Computed values

Formula & Space group & Method & Result \\
\hline
BiPdSe & F-43m, no. 216 & DFT-r2SCAN & cell volume V 281.9 Å³; number of atoms in the cell 12 \\
TaAs$_6$O$_{12}$ & R-3, no. 148 & DFT-r2SCAN & cell volume V (hexagonal axes) 866.4 Å³; number of formula units Z 3; volume per atom 15.20 Å³ \\
δ-CsSnI$_3$ & - & MS2 & cell volume V (20 atoms) 911.0 Å³ \\
Ca$_2$ZnBi$_2$ & Ibam, no. 72 & PBE+D3(BJ) & cell volume V (Z = 4) 590.2 Å³ \\